First-principles data

Rb4SrMgZn2F12 (I4/mmm, #139) | DFT (PBEsol) | unit-cell volume: 609.1 Å³ | number of atoms in the cell: 40